Computed values

compound	space group	method	result
C₁₈H₁₆AuCl₂N₂P	P1̄	r2SCAN+rVV10	shortest Au–P distance 2.22 Å; shortest Au–Cl distance 2.32 Å
Y₂CuAl₃	P3m1	r2SCAN meta-GGA	shortest Cu–Al distance 2.59 Å; shortest Al–Al distance 2.61 Å; shortest Y–Cu distance 2.94 Å; shortest Y–Al distance 3.03 Å
Sr₂NiAu₃Sn₄	P4̄m2	r2SCAN meta-GGA	shortest Au–Sn distance 2.67 Å; shortest Ni–Sn distance 2.67 Å; shortest Sr–Au distance 3.54 Å
EuLuCuS3	Cmcm	r2SCAN meta-GGA	shortest Cu–S distance 2.31 Å; shortest Lu–S distance 2.68 Å; shortest Eu–S distance 2.93 Å